DFT results

Ag2 Ga2 Se3 Te1 (No. 5) by AMSET without the carriers' screening of phonons (r2SCAN's bands fitted to HSE06's, with spin-orbit coupling) => share of polar phonons in the pure crystal's scattering of holes at 600 K 94 %, ratio of the best axis's peak power factor with holes at 600 K by AMSET to the worst axis's at that doping 1.1, peak power factor with holes at 600 K by AMSET along the best axis 9.1 μW/(cm K²), conductivity with 10¹⁹ holes per cm³ at 600 K by AMSET 28 S/cm, mobility with 10¹⁹ holes per cm³ at 600 K by AMSET 17 cm²/(V s)
Cd2 Cu1 Ga1 Te4 (No. 121) by AMSET without the carriers' screening of phonons (r2SCAN's bands fitted to HSE06's, with spin-orbit coupling) => share of polar phonons in the pure crystal's scattering of holes at 600 K 94 %, ratio of the best axis's peak power factor with holes at 600 K by AMSET to the worst axis's at that doping 1.0, peak power factor with holes at 600 K by AMSET along the best axis 16.6 μW/(cm K²), conductivity with 10¹⁹ holes per cm³ at 600 K by AMSET 52 S/cm, mobility with 10¹⁹ holes per cm³ at 600 K by AMSET 33 cm²/(V s)